When HfSiS (001) on Mo3B2 (100) is calculated with r2SCAN+rVV10, the W_sep is 1.64 J/m², the shortest nearest-neighbour distance across the interface is 2.13 Å and the Φ(film) − Φ(substrate) is 0.163 eV.
When MgS (100) on SrMoO4 (001) is calculated with r2SCAN+rVV10, the W_sep is 1.11 J/m², the shortest nearest-neighbour distance across the interface is 2.06 Å and the interfacial dipole shift is 0.53 eV.